NiAl (nickel monoaluminide) in P2_13, no. 198 / r2SCAN / cell volume V: 95.92 Å³ / number of formula units Z: 4 / volume per atom: 11.99 Å³
VNi2 in Cmcm / MACE-MPA-0 (machine-learned potential) / cell volume V: 139.2 Å³ / number of atoms in the cell: 12
Bi (elemental bismuth) in P4/nmm, no. 129 / PBEsol / cell volume V: 66.55 Å³ / number of atoms in the cell: 2 / volume per atom: 33.27 Å³
RhSn4 in C2/m / r2SCAN / cell volume V (Z = 6): 730.5 Å³
CoNi3O4 in Cmmm / rigid-ion Morse (force field) / cell volume V: 148.4 Å³ / number of formula units Z: 2 / volume per atom: 9.276 Å³
Cr2SiO4 (chromous orthosilicate) in Fddd, no. 70 / SCAN / cell volume V (56 atoms): 607.6 Å³
rhombohedral BaTiO3 in R3m / PBEsol / cell volume V (hexagonal axes): 190.4 Å³ / number of atoms in the cell: 15
CoIr3 in R-3m, no. 166 / r2SCAN / cell volume V (hexagonal axes, 12 atoms): 162.0 Å³
KNbO3 (potassium niobium oxide) in R-3, no. 148 / PBEsol / cell volume V (hexagonal axes): 447.6 Å³ / number of formula units Z: 6
Gd2MgO6Zr in P2_1/c, no. 14 / HSE06 / cell volume V: 249.0 Å³ / number of atoms in the cell: 20
NiPt in Pmma, no. 51 / MEAM (force field) / cell volume V (Z = 2): 52.08 Å³
rock-salt lithium bromide / r2SCAN+SOC / cell volume V: 164.4 Å³ / number of formula units Z: 4 / volume per atom: 20.55 Å³